First-principles data

With r²SCAN, we obtain for orthorhombic RbP (rubidium monophosphide) in P2₁2₁2₁, #19 a total spin moment per formula unit of 0.00 μB.

With HSE06+D3(BJ), we obtain for TiVSn2S8 in P-3m1 (remark: another spin order may be lower) a total spin moment per formula unit of 1.00 μB.

With r²SCAN, we obtain for hexagonal CaCdPb in P-62m, #189 a total spin moment per formula unit of 0.00 μB.

Calculations on NiAs-type PtBi in P63/mmc with r²SCAN yield a total spin moment per formula unit of 0.00 μB.

Calculations on monoclinic NbV₂Pd₆ in C2/m, #12 with r²SCAN yield a total spin moment per formula unit of 0.00 μB.

Calculations on monoclinic Fe₂GaP in P2₁, #4 with r²SCAN (remark: another spin order may be lower) yield a total spin moment per formula unit of 3.00 μB.

With r²SCAN+U, we obtain for cuprite-type gold(I) oxide a total spin moment per formula unit of 0.00 μB.

With r²SCAN, we obtain for cubic LaCu₄Cl₁₂ in Im-3, #204 a total spin moment per formula unit of 0.00 μB.